Calculated properties

Within DFT (r2SCAN), calcium zirconium tin oxide (Ca2ZrSnO6) (#146) is found to have a C11 of 298 GPa, a C12 of 131 GPa, a C13 of 104 GPa, a C33 of 203 GPa, a C44 of 86.9 GPa and a C14 of -3.1 GPa.